We ran r²SCAN+rVV10 on K2TlNpTe4 in #10 and found that its cohesion energy is 3.37 eV/atom, its electronic DOS g(EF) is 0.19 per eV per atom, its unrenormalized Sommerfeld coefficient γ0 is 3.68 mJ/(mol K²), its volumetric mass density is 5.89 g/cm³ and its spin-orbit-corrected formation energy per atom is -0.950 eV/atom.
We ran r²SCAN+rVV10 on neptunium antimonide (NpSb) in #123 and found that its cohesion energy is 4.58 eV/atom, its electronic DOS g(EF) is 0.71 per eV per atom, its unrenormalized Sommerfeld coefficient γ0 is 3.34 mJ/(mol K²), its volumetric mass density is 10.85 g/cm³ and its spin-orbit-corrected formation energy per atom is -0.634 eV/atom.
We ran r²SCAN+rVV10 on YbPo in #225 and found that its cohesion energy is 3.85 eV/atom, its electronic DOS g(EF) is 0.28 per eV per atom, its unrenormalized Sommerfeld coefficient γ0 is 1.32 mJ/(mol K²), its volumetric mass density is 9.65 g/cm³ and its spin-orbit-corrected formation energy per atom is -1.354 eV/atom.
When InGa2 in #74 is calculated with r2SCAN, the cohesion energy is 2.63 eV/atom, the electronic DOS g(EF) is 0.41 per eV per atom, the unrenormalized Sommerfeld coefficient γ0 is 2.88 mJ/(mol K²) and the volumetric mass density is 6.66 g/cm³.